Simulation summary

r2SCAN+rVV10 predicts that Ag1 In1 Mn2 Se4 (I-42m, #121) has a per-axis rms displacement of Ag atoms from equilibrium at 298 K of 0.188 angstrom, a per-axis rms displacement of Mn atoms from equilibrium at 298 K of 0.140 angstrom, a per-axis rms displacement of In atoms from equilibrium at 298 K of 0.132 angstrom and a per-axis rms displacement of Se atoms from equilibrium at 298 K of 0.133 angstrom.

r2SCAN predicts that B2 Fe1 V2 (Immm, #71) has a calculated band gap Eg of 0.00 eV.

r2SCAN+rVV10 gives an orthorhombic LiB3O5 (100)/rhombohedral RbLaS2 (10-14) junction a work of separation of 0.35 J m⁻², a smallest cross-interface atomic separation of 2.01 angstrom and an interface dipole potential of 0.67 eV.

r2SCAN gives As2 Ni2 Y1 (P4/nmm, #129) a L* (CIELAB colour) of 76, a CIELAB a* of -3, a b* of 1 and a colour coordinate C* (CIELAB) of 3.

HSE06 gives the (311) surface of Sr2MnZrO6 (Fm-3m) (ending in O (out of SrO3) over Mn, SrO3 and Zr, from the bulk band edges) a surface ionization potential of 6.82 eV.

r2SCAN+rVV10 gives Ir3 La8 S1 Te4 (R-3m, #166) a Vzz(S) of 0.28 ×10²¹ V/m², a S-site field-gradient asymmetry parameter of 0.00, a S NQCC (absolute value) of 0.466 MHz and a highest ν_NQR(S) of 0.233 MHz.

r2SCAN predicts that Ru6 Si5 Ti1 (Cmmm, #65) has a bulk modulus B0 of 275 GPa.

HSE06 gives Bi2 Hf1 O4 S1 (P21/c, #14) a calculated band gap Eg of 1.88 eV.

r2SCAN gives Pd1 Ru6 V5 (Immm, #71) a n(V 3d) per atom summed over filled states of 3.8, a mean energy of the filled vanadium 3d states measured from the Fermi level of -2.74 eV, a n(Ru 4d) per atom summed over filled states of 7.3, a mean energy of the filled ruthenium 4d states measured from the Fermi level of -3.29 eV, a n(Pd 4d) per atom summed over filled states of 9.2 and a mean energy of the filled palladium 4d states measured from the Fermi level of -3.70 eV.

PBEsol + SOC gives In1 Ni1 Th1 (P-62m, #189) a r.m.s. band velocity at the Fermi level of 0.32 ×10⁶ m/s, a ħω_ln of 9.7 meV, a coupling-weighted RMS phonon energy of 12 meV, an electron-phonon coupling constant λ times mean square phonon energy of 56 meV², a phonon energy ħω where cumulative λ(ω) reaches λ/2 of 10 meV and a phonon cutoff energy of 28 meV.

r2SCAN+rVV10 predicts that a tetragonal Bi2OS2 (001)/cubic InAs (100) junction has a work of separation of 0.37 J m⁻² and a smallest cross-interface atomic separation of 2.84 angstrom.

r2SCAN gives Au1 Pt2 Zn8 (Immm, #71) a real part of the dielectric function at 633 nm of -16 and an imaginary part of the dielectric function at 633 nm of 15.